Simulation summary

| Formula | Space group | Method | Computed direct gap Eg,dir [eV] |
|---|---|---|---|
| Ga2AlPAs2 | I-4m2 | SCAN+rVV10 | 1.676 |